Calculated properties

| Formula | Space group | Case | Theory | Calculated maximum gap around the Fermi energy [eV] | Calculated gap between the highest occupied and lowest unoccupied levels [eV] | experiment |
|---|---|---|---|---|---|---|
| MgCd2Te3 | Cc | Pb substituting for Cd (site 2 of 2), 1 in 12 | N12 | 0.816 | 0.816 | - |
| ZnAlAsSe | R3m, no. 160 | substitutional Br impurity at the Se site (Br(Se)), 1 in every 7 substituted | HSE06 | 2.307 | 0.000 | - |
| 6H-ZnS | - | substitutional Ge impurity at the Zn site (Ge(Zn)) (site 2 of 3), 1 in every 18 substituted | PBEsol | 1.181 | 1.181 | undoped ZnS (6H, P63mc): band gap = 3.84 eV |
| Sn₃PtS₈ | R3̄m, no. 166 | - | rev-vdW-DF2 | 0.823 | 0.823 | - |